First-principles data

Compound	Space group	Case	Functional	Remark	Result
CePt2Al3	P6/mmm, No. 191	-	LDA	-	density of states within about 0.2 eV of the Fermi level 0.957 states/eV per atom
Ba2In	Pnma	(010) surface, 5.8 Å film	LDA	-	density of states within about 0.2 eV of the Fermi level 0.951 states/eV per atom
1T-NbS2	P-3m1, No. 164	at 2 GPa	rVV10	-	density of states within about 0.2 eV of the Fermi level 0.622 states/eV per atom; mean Fermi velocity 4.318 10⁵ m/s
HfZr2Zn3	P4/mmm, No. 123	-	r²SCAN-L	-	density of states within about 0.2 eV of the Fermi level 0.245 states/eV per atom
W2PtIr	Amm2	-	HSE06	-	density of states within about 0.2 eV of the Fermi level 0.459 states/eV per atom
Ta5Co	C2/m	(100) surface, 9.6 Å film	HSE12s	doubtful: the cells may be in different spin or electronic states, so their differences needn't come from the stated change	density of states within about 0.2 eV of the Fermi level 0.632 states/eV per atom
W3Pd2	I4/mmm	on the lattice of Nb3Pd2	rMS-RPBEl	-	density of states within about 0.2 eV of the Fermi level 0.793 states/eV per atom
Ca2LiPt4Ge3	P-4m2, No. 115	-	MS-B86bl	-	density of states within about 0.2 eV of the Fermi level 0.509 states/eV per atom
InAu2ZnAl	P3m1, No. 156	-	HSE06	-	density of states within about 0.2 eV of the Fermi level 0.221 states/eV per atom
Lu4ZrAg5	P4/mmm, No. 123	+1.8% shear strain between [001] and [110]	MGGAC	-	density of states within about 0.2 eV of the Fermi level 0.787 states/eV per atom
Ta3Cr	P4/mmm	(110) surface, 6.7 Å film	HSE06	-	density of states within about 0.2 eV of the Fermi level 0.845 states/eV per atom
ordered Ta1.5Nb0.5Cr	P4/mmm, No. 123	on the lattice of Ta3NbMo2	r²SCAN	-	density of states within about 0.2 eV of the Fermi level 1.192 states/eV per atom
FeAlGe	P4/nmm, No. 129	+6.75% shear strain between [110] and [001]	LDA	-	density of states within about 0.2 eV of the Fermi level 0.584 states/eV per atom; energy relative to the unstrained cell 12.87 meV/atom; shear stress 4.548 GPa
MgAg2Al2	C2/m, No. 12	+1.2% biaxial strain in the (001) plane	r²SCAN	-	density of states within about 0.2 eV of the Fermi level 0.235 states/eV per atom; mean in-plane stress, positive in tension 1.252 GPa
Fe5Pt4Pd	P2/m	(110) surface, 9.2 Å film	PBEsol	-	density of states within about 0.2 eV of the Fermi level 0.950 states/eV per atom; spin polarisation near the Fermi level -49.56 %; largest spin moment on one atom 3.131 μB
CaNi4Sb2	I4/mcm	(100) surface, 7.6 Å film	HSE06	-	density of states within about 0.2 eV of the Fermi level 0.460 states/eV per atom
MoSi2-type Ti2Pd	-	-	MVS	-	density of states within about 0.2 eV of the Fermi level 0.603 states/eV per atom; mean Fermi velocity 4.359 10⁵ m/s
MoB4	P6_3/mmc, No. 194	-	r²SCAN	-	density of states within about 0.2 eV of the Fermi level 0.125 states/eV per atom; shear modulus (Hill average) 225.5 GPa; Young's modulus (Hill average) 536.9 GPa; elastic constant C11 538.8 GPa; elastic constant C12 117.1 GPa; elastic constant C13 105.4 GPa
NiNb2S4Se2	C2/m, No. 12	+2.4% shear strain between [001] and [010]	rVV10	-	density of states within about 0.2 eV of the Fermi level 0.201 states/eV per atom; energy relative to the unstrained cell 0.700 meV/atom; shear stress 0.457 GPa
Pb2HgSeTe2	I4/mmm, No. 139	-	GAM	-	density of states within about 0.2 eV of the Fermi level 0.282 states/eV per atom
Ti4MoGeSi2	Imm2	+1.2% biaxial strain in the (001) plane	HSE06	-	density of states within about 0.2 eV of the Fermi level 0.446 states/eV per atom; energy relative to the unstrained cell 2.594 meV/atom; mean in-plane stress, positive in tension 2.380 GPa
Ru3InSi2	P4/mmm, No. 123	-	LDA	-	density of states within about 0.2 eV of the Fermi level 0.541 states/eV per atom
Ti2Ag	I4/mmm, No. 139	+2% uniaxial strain along [100], other dimensions held	r²SCAN	-	density of states within about 0.2 eV of the Fermi level 0.572 states/eV per atom; mean Fermi velocity 3.741 10⁵ m/s; energy relative to the unstrained cell 4.289 meV/atom; uniaxial stress, positive in tension 3.996 GPa
Sc4As3	R-3m, No. 166	at 4 GPa	PBEsol	-	density of states within about 0.2 eV of the Fermi level 0.481 states/eV per atom
YCu2Al3	P6/mmm	+4.5% shear strain between [0001] and [11-20]	PBEsol	-	density of states within about 0.2 eV of the Fermi level 0.270 states/eV per atom; energy relative to the unstrained cell 8.584 meV/atom; shear stress 3.750 GPa
TaCu	Cmmm, No. 65	on the lattice of TaAl	HSE06	-	density of states within about 0.2 eV of the Fermi level 0.734 states/eV per atom; mean Fermi velocity 5.712 10⁵ m/s
IrRe3	Pm-3m, No. 221	-	r²SCAN	doubtful	density of states within about 0.2 eV of the Fermi level 0.647 states/eV per atom; mean Fermi velocity 5.851 10⁵ m/s
La2Y2Ge2O(100)	I4/mmm, No. 139	11.3 Å film	PBEsol	-	density of states within about 0.2 eV of the Fermi level 0.984 states/eV per atom
Ti4GaGe	P-6m2, No. 187	on the lattice of Ti4GaSn	LAK	-	density of states within about 0.2 eV of the Fermi level 0.884 states/eV per atom
ZrNbAs2	P6_3mc, No. 186	-	PBEsol	-	density of states within about 0.2 eV of the Fermi level 0.527 states/eV per atom; shear modulus (Hill average) 68.50 GPa; Young's modulus (Hill average) 177.4 GPa; elastic constant C11 194.8 GPa; elastic constant C12 101.1 GPa; elastic constant C13 124.6 GPa
W5Ag(100)	Cmmm, No. 65	9.1 Å film	HSE06	-	density of states within about 0.2 eV of the Fermi level 0.689 states/eV per atom
AuIn2BiSe2	I-4m2, No. 119	-	r²SCAN+SOC	-	density of states within about 0.2 eV of the Fermi level 0.100 states/eV per atom